Formula & Symmetry & Theory & Unit cell volume [Å³] & Number of formula units Z \\
\hline
NiAlCu2 & I-4m2 & EAM (force field) & 103.5 & 2 \\